DFT results

rhombohedral Cr1 H8 Mg2 Sr2 (R-3m) by r2SCAN+rVV10 => conventional cell volume (hexagonal axes) 494.1 Å³, number of formula units Z 3
tetragonal In1 K1 Te2 (I4/mcm) by r2SCAN+rVV10 => unit-cell volume 544.8 Å³, number of formula units Z 4
rhombohedral Bi1 Sb1 Se3 (R3m) by PBE+D3 => volume of the conventional unit cell (hexagonal axes, 15 atoms) 422.1 Å³, volume per atom 28.14 Å³
KMgBi (P4/nmm) by DFT-r2SCAN => volume of the conventional unit cell (Z = 2) 201.9 Å³, volume per atom 33.65 Å³
tetragonal Hf5 Te4 (I4/m) by MACE-MPA-0 (machine-learned potential) => conventional cell volume 443.4 Å³, number of atoms in the cell 18
monoclinic Al1 In1 O8 V2 (C2/m) by AM05 => unit-cell volume 294.8 Å³, number of atoms in the cell 24
monoclinic Ca2 Cl6 Zn1 (C2/m) by optB88-vdW => unit cell volume (Z = 2) 443.6 Å³
trigonal S3 Se1 Ti2 (P-3m1) by HSE06+D3(BJ) => cell volume V 222.1 Å³, number of formula units Z 2, volume per atom 18.51 Å³
L12 Mn3Pt by DFT-HSE06 => unit cell volume (4 atoms) 64.83 Å³, volume per atom 16.21 Å³
LaNiCu2 (R-3m) by WC => unit cell volume (hexagonal axes) 209.7 Å³, number of atoms in the cell 12
trigonal Hf1 Mn3 Zn8 (P3m1) by DFT-PBEsol => unit-cell volume 168.2 Å³, number of atoms in the cell 12, volume per atom 14.02 Å³
NiAl2 (P-3m1) by EAM (force field) => unit cell volume (Z = 1) 40.27 Å³
Zr2Pt2SiGe3 (Pmm2) by MACE-MPA-0 (machine-learned potential) => volume of the conventional unit cell (8 atoms) 139.1 Å³
YBaCuFeO5 (P4mm) by MACE-MPA-0 (machine-learned potential) (remark: doubtful: it relaxed to a cell whose proportions differ from the given one's by over 8%) => unit cell volume 123.7 Å³, number of atoms in the cell 9
rhombohedral Al1 B1 N2 (R3m) by DFT-r2SCAN => volume of the unit cell (hexagonal axes, 12 atoms) 98.44 Å³, volume per atom 8.203 Å³
orthorhombic ordered HfTe0.5Se0.5 (Pmc21) by DFT-PBEsol => cell volume (8 atoms) 170.6 Å³
monoclinic As1 Sb3 Sn2 Zn2 (C2) by DFT-r2SCAN => conventional cell volume 478.8 Å³, number of atoms in the cell 16, volume per atom 29.93 Å³
monoclinic Br2 I2 In2 Sn1 (C2/m) by DFT-r2SCAN => conventional cell volume (Z = 2) 533.6 Å³, volume per atom 38.11 Å³
FeSn2 (I4/mcm) by r2SCAN+rVV10 (remark: doubtful) => volume of the conventional unit cell (12 atoms) 227.6 Å³
Ce2ThS3 (P-3m1) by DFT-r2SCAN => unit-cell volume (6 atoms) 143.9 Å³, volume per atom 23.98 Å³
β-quartz GeO2 by DFT-PBEsol => cell volume V (Z = 3) 148.1 Å³, volume per atom 16.45 Å³
monoclinic Bi3 O16 Sb1 V4 (P2) by DFT-PBEsol => cell volume (24 atoms) 312.8 Å³
Ti7F27 (P1) by r2SCAN+U+rVV10 => unit cell volume 521.2 Å³, number of atoms in the cell 34
orthorhombic Hf1 Pb2 S6 Ti1 (Pmm2) by DFT-PBE => volume of the unit cell 259.5 Å³, number of formula units Z 1